Computed values

We ran PET-OMat-S (machine-learned potential) on triclinic ordered MoAs0.25P1.75 in P1, triclinic and found that its unit cell volume (12 atoms) is 180.8 Å³. When rhombohedral ordered Rb0.5K0.5Br in R-3m, rhombohedral is calculated with HSE06 hybrid DFT, the unit cell volume (hexagonal axes) is 476.0 Å³ and the number of atoms in the cell is 12. When tetragonal ordered W0.5Mo0.5Ge0.25Si1.75 in P4mm, tetragonal is calculated with LAK, the unit cell volume is 165.0 Å³, the number of atoms in the cell is 12 and the volume per atom is 13.75 Å³. We ran TPSS on θ-tantalum(III) nitride and found that its unit cell volume is 21.79 Å³ and its number of formula units Z is 1.